Simulation summary

the titanium telluride Ti₃Te (P2₁/m, monoclinic) was studied in r2SCAN meta-GGA, where its nearest-neighbour spacing d(Ti–Ti) equals 2.77 Å and its nearest-neighbour Ti–Te distance equals 2.80 Å.